Calculated properties

Task: estimate the r²SCAN result for YFeSn$_2$ (P$\bar{1}$).
Answer: energy above the hull (EAH) 227 meV/atom, E$_{coh}$ 4.08 eV atom⁻¹, DOS at the Fermi level 0.27 per eV per atom, band value of the electronic specific heat coefficient 2.56 mJ/(mol K²), density ρ 6.78 g cm⁻³ and formation energy with SOC -0.252 eV atom⁻¹

Q: What does r²SCAN give for NiPtSb$_4$ (P2/m)?
A: The energy above the hull (EAH) is 11 meV/atom, the E$_{coh}$ is 3.77 eV atom⁻¹, the DOS at the Fermi level is 0.33 per eV per atom, the band value of the electronic specific heat coefficient is 4.62 mJ/(mol K²), the density ρ is 9.10 g cm⁻³ and the formation energy with SOC is -0.345 eV atom⁻¹.